{"formula": "AgRuTeO6", "sg": "P-31c", "xc": "r2SCAN meta-GGA", "mean on-site interatomic force constant (IFC) for Ag [N/m]": 57, "mean on-site interatomic force constant (IFC) for Ru [N/m]": 551, "mean on-site interatomic force constant (IFC) for Te [N/m]": 588, "mean on-site interatomic force constant (IFC) for O [N/m]": 213}
{"formula": "RuCoBiO6", "sg": "P312, No. 149", "xc": "r²SCAN+U", "u_rms,∥c(O, 298 K) [Å]": 0.089, "√⟨u_⊥c²⟩ of O at 298 K [Å]": 0.078}